Calculated properties

Compound; Symmetry; Method; Lowest optical phonon at the zone centre (negative if imaginary) [cm⁻¹]
In₄Ni₄BiSb₃; No. 215; DFT-HSE06; 59.15